DFT results

Compound	Space group	System	Method	Remark	Formation energy from the elements [eV/atom]
MgZnSi2P4O16	C2/m, #12	-	mBEEF	doubtful: it includes the strain energy of another functional's geometry	-2.58
NbWTiC3	Amm2	-	DFT (LDA)	doubtful: it includes the strain energy of another functional's geometry	-0.16
LiLuMnO3	Cmcm	-	r²SCAN+U	-	-2.49
Zr3Ni4	I4/mmm, #139	-	r²SCAN+rVV10	-	-0.26
Ti3S3Se2Te	P3m1, #156	-	optPBE-vdW	-	-1.25
Ni8Pt	Immm, #71	-	DFT-r2SCAN	-	-0.01
Zn2CdHg2Se2Te3	P1, #1	P1 configuration, 59% heteroatomic pairs	vdW-DF3-opt1	doubtful: it includes the strain energy of another functional's geometry	-0.30
PdAuNiSn2	P3m1, #156	-	PET-OMat-S (machine-learned potential)	-	-0.25
MoVSe2Te2	P3m1	-	SCAN+rVV10	-	-0.52
Ca8RhPd2	Cm, #8	-	DFT-r2SCAN	-	-0.34
Ni3Ga2Zn	P-3m1, #164	-	DFT-PBEsol	-	-0.39
In2BPBi2	I-4m2, #119	-	PET-OMAD-S (machine-learned potential)	-	0.32
Zr4Ta2C5	C2/m	-	SCAN	doubtful: it includes the strain energy of another functional's geometry	-0.93
Bi2SeS2	Pnma	-	r²SCAN+rVV10	-	-0.44
CSe2	Cmce, #64	-	r²SCAN+rVV10	doubtful: it includes the strain energy of another functional's geometry	0.69
Ta2Zr2In2AlGa	P4mm, #99	periodic 3/3 multilayer	PET-OMAD-S (machine-learned potential)	-	-0.23
ordered Hf0.5Ti0.5Ag	P4mm, #99	-	PBEsol+SOC	doubtful: it includes the strain energy of another functional's geometry	-0.10
YNi2In	P6_3/mmc, #194	-	DFT-PBEsol	-	-0.41
Li5MgZnAs3	Cm	-	DFT-r2SCAN	-	-0.77
Ba7Ca16HgBr48	P3	-	r²SCAN0	-	-2.38
SrAgZnGa	R3m, #160	-	DFT-r2SCAN	-	-0.28
YPdZn	P-62m, #189	-	DFT-PBEsol	-	-0.74
PaO(BO3)	Pmma	-	r²SCAN+rVV10	-	-3.31
Cs2KRbPt2C4	Cm	-	PET-OMat-S (machine-learned potential)	-	-0.13